formula	symmetry	method	result
LaNiCuP2	I-4m2	DFT (r2SCAN)	energy above the hull (EAH) 26 meV atom⁻¹; crystal binding energy relative to isolated atoms 4.79 eV/atom; DOS at EF 0.47 per eV per atom; γ_bare 5.50 mJ/(mol K²); D_calc 6.51 g/cm^3
CaAg4ZnGa2	R-3m	DFT (r2SCAN)	energy above the hull (EAH) 126 meV atom⁻¹; crystal binding energy relative to isolated atoms 2.71 eV/atom; DOS at EF 0.33 per eV per atom; γ_bare 6.24 mJ/(mol K²); D_calc 7.40 g/cm^3
SrZnSbO	P3m1	r2SCAN+rVV10	energy above the hull (EAH) 107 meV atom⁻¹; crystal binding energy relative to isolated atoms 3.78 eV/atom; DOS at EF 0.30 per eV per atom; γ_bare 2.84 mJ/(mol K²); D_calc 5.25 g/cm^3; formation energy per atom including spin-orbit coupling -1.459 eV/atom
FeBe4Al	F-43m	DFT (r2SCAN)	energy above the hull (EAH) 0.0 meV atom⁻¹; crystal binding energy relative to isolated atoms 4.10 eV/atom; DOS at EF 0.26 per eV per atom; γ_bare 3.66 mJ/(mol K²); D_calc 3.63 g/cm^3
Sc2MgPt4Ga	P4/mmm	DFT (r2SCAN)	energy above the hull (EAH) 44 meV atom⁻¹; crystal binding energy relative to isolated atoms 5.50 eV/atom; DOS at EF 0.35 per eV per atom; γ_bare 6.64 mJ/(mol K²); D_calc 12.28 g/cm^3; formation energy per atom including spin-orbit coupling -1.053 eV/atom
La2Rh3Sb2	I213	DFT (r2SCAN)	energy above the hull (EAH) 24 meV atom⁻¹; crystal binding energy relative to isolated atoms 5.13 eV/atom; DOS at EF 0.42 per eV per atom; γ_bare 7.00 mJ/(mol K²); D_calc 8.30 g/cm^3; formation energy per atom including spin-orbit coupling -0.941 eV/atom
Sc3Mg3Pt2	P-62m	DFT (r2SCAN)	energy above the hull (EAH) 25 meV atom⁻¹; crystal binding energy relative to isolated atoms 4.30 eV/atom; DOS at EF 0.64 per eV per atom; γ_bare 12.08 mJ/(mol K²); D_calc 6.08 g/cm^3; formation energy per atom including spin-orbit coupling -0.715 eV/atom
ZrIr4Zn2Sn	P4/mmm	DFT (r2SCAN)	energy above the hull (EAH) 61 meV atom⁻¹; crystal binding energy relative to isolated atoms 5.54 eV/atom; DOS at EF 0.25 per eV per atom; γ_bare 4.64 mJ/(mol K²); D_calc 14.92 g/cm^3; formation energy per atom including spin-orbit coupling -0.462 eV/atom
SrCu6Ga6	Immm	DFT (r2SCAN)	energy above the hull (EAH) 42 meV atom⁻¹; crystal binding energy relative to isolated atoms 3.45 eV/atom; DOS at EF 0.29 per eV per atom; γ_bare 9.0 mJ/(mol K²); D_calc 7.63 g/cm^3
RuBrCl2	Ama2	r2SCAN+rVV10	energy above the hull (EAH) 9 meV atom⁻¹; crystal binding energy relative to isolated atoms 3.38 eV/atom; DOS at EF 0.58 per eV per atom; γ_bare 5.48 mJ/(mol K²); D_calc 4.44 g/cm^3
Mg3Mn2Ga	Fd-3m	DFT (r2SCAN)	energy above the hull (EAH) 0.0 meV atom⁻¹; crystal binding energy relative to isolated atoms 2.53 eV/atom; DOS at EF 0.38 per eV per atom; γ_bare 5.40 mJ/(mol K²); D_calc 3.78 g/cm^3
Sr2GaSi	Amm2	DFT (r2SCAN)	energy above the hull (EAH) 3 meV atom⁻¹; crystal binding energy relative to isolated atoms 3.31 eV/atom; DOS at EF 0.37 per eV per atom; γ_bare 3.52 mJ/(mol K²); D_calc 3.85 g/cm^3